Calculations on CdZnTeSe in Cc (at 300 K) with r²SCAN+rVV10 yield a median free path of the heat carriers of 130 nm, a median vg (heat carriers) of 1.9 km s⁻¹ and a median τ of heat-carrying phonons of 62 ps.
With r²SCAN+U, we obtain for BiFeO3 in R3m an enthalpy of formation of -1.5 eV/atom.
With r²SCAN+rVV10 shifted to the HSE06 gap, we obtain for Fr₂AgCmCl₆ in Fm3̄m a long-wavelength refractive index of 1.74, an electronic part of the relative permittivity (εel) of 3.03, a refractive index at a wavelength of 589 nm of 1.76, an Abbe number Vd of 49, a direct absorption onset at α = 1 μm⁻¹ of 5.74 eV and a calculated absorption edge offset above Eg of 1.06 eV.
With r2SCAN meta-GGA, we obtain for RhRuF₆ in R3̄ a Rh c-axis RMS displacement at 298 K of 0.070 Å, a u_rms of Rh perpendicular to c at 298 K of 0.075 Å, a Ru c-axis RMS displacement at 298 K of 0.071 Å, a u_rms of Ru perpendicular to c at 298 K of 0.074 Å, a F c-axis RMS displacement at 298 K of 0.107 Å and a u_rms of F perpendicular to c at 298 K of 0.099 Å.